According to r2SCAN, AuCTi3 (Pm-3m, #221) has an optical dielectric constant (real part, 633 nm) of 13 and an optical dielectric constant (imaginary part, 633 nm) of 30. At the r2SCAN level, AsCaRu2Si (I4mm, #107) shows an As quadrupolar coupling constant CQ (absolute value) of 43.2 MHz and a highest NQR transition frequency for As of 21.6 MHz. At the r2SCAN level, EuMnNH2 (P4/mmm) shows a mean net atomic charge of Eu from Bader analysis of 1.56 e, a mean net atomic charge of Mn from Bader analysis of 1.11 e, a mean net atomic charge of N from Bader analysis of -1.58 e and a mean net atomic charge of H from Bader analysis of -0.54 e. At the r2SCAN level, Al2Cu4ScTi (P4/mmm, #123) shows a mean net atomic charge of Sc from Bader analysis of 1.49 e, a mean net atomic charge of Ti from Bader analysis of 1.35 e, a mean net atomic charge of Cu from Bader analysis of -1.24 e and a mean net atomic charge of Al from Bader analysis of 1.06 e. At the r2SCAN level, Ba3Y2Cu2PtO10 (C2/m) shows a bulk/shear modulus ratio of 2.11, a speed of longitudinal sound waves of 5.26 km/s, a speed of sound (transverse waves) of 2.84 km/s, an average sound velocity of 3.17 km/s, a Debye temperature θD of 388 K and a theoretical minimum κL of 1.0 W/(m K). At the r2SCAN level, Pd2Pt3Ti (Cmmm, #65) shows a C44 of 104 GPa, a C55 of 115 GPa and a C66 of 125 GPa. According to r2SCAN, Cu2Nb (Immm, #71) (remark: doubtful: the k-mesh, or the interpolation on it, may be too coarse) has a density of states within about 0.2 eV of the Fermi energy of 0.487 states/eV per atom and an average band velocity magnitude at EF of 4.072 10⁵ m/s. According to PBEsol, Be2HgS6Zn3 (C2, #5) has a calculated electronic band gap of 2.02 eV. According to r2SCAN+rVV10 with HSE06 band edges, Pm-3m NbIr3(100) on I4/mcm SrS2(001) (remark: this method failed a lab check: a barrier's change between two metals on one substrate) has a ΦBn of 0.88 eV and a ΦBp of 1.50 eV. At the HSE06+SOC level, CdGaSbSe (R3m) shows an intrinsic S at T = 600 K (DOS scattering model) of -598 μV/K and an intrinsic S at T = 900 K (DOS scattering model) of -414 μV/K. According to r2SCAN, Ca4OPSb (I4mm, #107) has a Raman shift Δν̃ of the most intense peak of 147 cm-1, an area % of the strongest Raman peak of 45, a Raman scattering efficiency of the most intense mode of 200 ×10⁻⁹ per cm per sr, a Raman efficiency summed over all modes of 450 ×10⁻⁹ per cm per sr and a ⟨ε∞⟩ of 7.01. According to PBEsol, AlRhU (P-62m, #189) has a density of states within about 0.4 eV of the Fermi energy of 1.721 states/eV per atom, a DOS spin polarization near EF of 51.52 % and a maximum atom-resolved spin moment of 1.564 Bohr magnetons. In the lab, it shows an ordered moment of 0.94 μB (ZrNiAl type, for U, polarized neutron diffraction). At the r2SCAN level, Al2Pt7Sr3 (R-3m, #166) shows an optical dielectric constant (real part, 633 nm) of -4.4 and an optical dielectric constant (imaginary part, 633 nm) of 17. At the r2SCAN level, AlGa2Mg3 (Ibam, #72) shows an Al quadrupolar coupling constant CQ (absolute value) of 1.93 MHz and a highest NQR transition frequency for Al of 0.549 MHz. According to r2SCAN, GeOsSc (P-62m, #189) has an EFG tensor eigenvalue Vzz for Sc of -1.71 ×10²¹ V/m², an electric field gradient asymmetry η at the scandium nucleus of 0.74, a Sc quadrupolar coupling constant CQ (absolute value) of 9.09 MHz and a highest NQR transition frequency for Sc of 1.84 MHz. At the r2SCAN+SOC level, mobile electrons in mullite-type Al4Bi2O9 shows a S (600 K, doping 1e+18 cm⁻³) of -544 μV/K, a S (600 K, doping 1e+19 cm⁻³) of -348 μV/K, a S (600 K, doping 1e+20 cm⁻³) of -167 μV/K and a S (600 K, doping 1e+21 cm⁻³) of -60 μV/K. According to r2SCAN, TaNbMo2 (P4/mmm) has a DOS at EF of 0.55 per eV per atom. At the HSE06 level, Co3IrPt4Si4 (I-42m, #121) shows a calculated electronic band gap of 0.00 eV. At the r2SCAN level, O5PdRuY (C2/m, #12) shows a D_calc of 5.51 g/cc, a formation energy with respect to competing phases of 329 meV/atom, a cohesive energy of 5.14 eV atom⁻¹ and a DOS at EF of 0.13 per eV per atom. According to MACE-MPA-0 (machine-learned potential), Cd2P3SbSi2 (C2, #5) has a lowest zone-center optical phonon frequency (negative if imaginary) of 53.44 cm-1. According to r2SCAN, AlBiK (P4/nmm, #129) has a D_calc of 4.39 g/cc, a formation energy with respect to competing phases of 154 meV/atom, a cohesive energy of 2.45 eV atom⁻¹ and a DOS at EF of 0.25 per eV per atom. According to r2SCAN, Er4Ir7Ge6 (Im-3m) has a closest Ir–Ge contact distance of 2.57 Å and a closest Er–Ir contact distance of 2.94 Å. According to r2SCAN, HfMn2Pt9 (P4/mmm, #123) has an electronic density of states N(EF) with SO coupling of 0.74 per eV per atom and a cohesion energy calculated with SO coupling of 5.60 eV atom⁻¹. At the r2SCAN level, CoFePd6 (P4/mmm, #123) shows a magnetization of 0.78 T and a spin polarization P at the Fermi energy of -59 %.